## La2SrF8 [#8]
DFT (r2SCAN) results
gap slope with pressure: 25.8 meV/GPa
theoretical gap slope with log volume: -1.54 eV
theoretical least direct gap slope with log volume: -1.39 eV
hydrostatic bulk modulus: 59.6 GPa